First-principles data

compound  space group  method  result
ULa₂Tl₃Te₆  #12  HSE06  theoretical least direct gap 1.35 eV
WTiGe₂Si₂  #5  MACE-MPA-0 (machine-learned potential)  lowest optical phonon at the zone centre (negative if imaginary) 107.5 cm⁻¹